Formula; Space group; System; Method; Result
HfNi6Sb; P4/mmm; -; r2SCAN meta-GGA; "energy above hull (E_hull) 29 meV/atom; crystal binding energy relative to isolated atoms 4.89 eV/atom; DOS at EF 0.40 per eV per atom; γ_band 7.60 mJ/(mol K²); ρ 10.76 g/cm3; energy of formation including the spin-orbit interaction -0.287 eV/atom"
La2Au3Zn4Al; P-4m2; -; r2SCAN meta-GGA; "energy above hull (E_hull) 35 meV/atom; crystal binding energy relative to isolated atoms 3.35 eV/atom; DOS at EF 0.60 per eV per atom; γ_band 14.2 mJ/(mol K²); ρ 9.40 g/cm3; energy of formation including the spin-orbit interaction -0.609 eV/atom"
Se3SnTi; P21/m; -; r²SCAN+rVV10; "energy above hull (E_hull) 81 meV/atom; crystal binding energy relative to isolated atoms 4.19 eV/atom; DOS at EF 0.23 per eV per atom; γ_band 2.70 mJ/(mol K²); ρ 5.49 g/cm3; energy of formation including the spin-orbit interaction -0.889 eV/atom"
ScNbP; Pnma; -; r2SCAN meta-GGA; "energy above hull (E_hull) 0.0 meV/atom; crystal binding energy relative to isolated atoms 5.78 eV/atom; DOS at EF 0.42 per eV per atom; γ_band 3.00 mJ/(mol K²); ρ 5.47 g/cm3"
CN5Ti4V2; P3m1; -; PBEsol+DMFT; Sommerfeld constant 11.68 mJ/(mol K²)
As2AuNiSr2; P-6m2; -; r2SCAN meta-GGA; "energy above hull (E_hull) 49 meV/atom; crystal binding energy relative to isolated atoms 3.83 eV/atom; DOS at EF 0.39 per eV per atom; γ_band 5.58 mJ/(mol K²); ρ 6.88 g/cm3; energy of formation including the spin-orbit interaction -0.930 eV/atom"
YZrRu6B4; Pmmm; -; r2SCAN meta-GGA; "energy above hull (E_hull) 31 meV/atom; crystal binding energy relative to isolated atoms 6.54 eV/atom; DOS at EF 0.73 per eV per atom; γ_band 20.6 mJ/(mol K²); ρ 8.95 g/cm3"
Ni3Sc2Zn; P63/mmc; -; r2SCAN meta-GGA; "energy above hull (E_hull) 1 meV/atom; crystal binding energy relative to isolated atoms 4.40 eV/atom; DOS at EF 0.60 per eV per atom; γ_band 8.46 mJ/(mol K²); ρ 6.53 g/cm3"
Hf2RhSc; Immm; -; r2SCAN meta-GGA; "energy above hull (E_hull) 70 meV/atom; crystal binding energy relative to isolated atoms 6.02 eV/atom; DOS at EF 0.62 per eV per atom; γ_band 5.80 mJ/(mol K²); ρ 10.54 g/cm3; energy of formation including the spin-orbit interaction -0.469 eV/atom"
F15InZr3; R-3c; -; r2SCAN meta-GGA; "vibrational entropy at 50 K 27 J/(mol K); vibrational entropy at 100 K 103 J/(mol K); vibrational entropy at 200 K 276 J/(mol K); vibrational entropy at 298 K 420 J/(mol K); vibrational entropy at 600 K 718 J/(mol K); vibrational entropy at 1000 K 954 J/(mol K)"
Co8Y3; Im-3m; -; r2SCAN meta-GGA; "energy above hull (E_hull) 0.0 meV/atom; crystal binding energy relative to isolated atoms 4.70 eV/atom; DOS at EF 0.51 per eV per atom; γ_band 13.2 mJ/(mol K²); ρ 7.26 g/cm3"
CaMn5P3; Cmcm; -; r2SCAN meta-GGA; "energy above hull (E_hull) 89 meV/atom; crystal binding energy relative to isolated atoms 3.80 eV/atom; DOS at EF 0.44 per eV per atom; γ_band 9.27 mJ/(mol K²); ρ 4.93 g/cm3"
Br2CsLi; P4/nmm; -; r²SCAN+rVV10; "vibrational entropy at 50 K 41.2 J/(mol K); vibrational entropy at 100 K 87.2 J/(mol K); vibrational entropy at 200 K 146.0 J/(mol K); vibrational entropy at 298 K 183.6 J/(mol K); vibrational entropy at 600 K 251.6 J/(mol K); vibrational entropy at 1000 K 302.4 J/(mol K)"
Zr8CrFe2Pt; C222; -; PBEsol+DMFT; Sommerfeld constant 42.50 mJ/(mol K²)
corundum-type vanadium trioxide (V2O3); -; +3.38% shear deformation between [0001] and [11-20]; PBEsol+DMFT; Sommerfeld constant 77.30 mJ/(mol K²)
Ag2As3Se6; C2/m; -; r2SCAN meta-GGA; "energy above hull (E_hull) 62 meV/atom; crystal binding energy relative to isolated atoms 2.76 eV/atom; DOS at EF 0.36 per eV per atom; γ_band 9.3 mJ/(mol K²); ρ 6.14 g/cm3"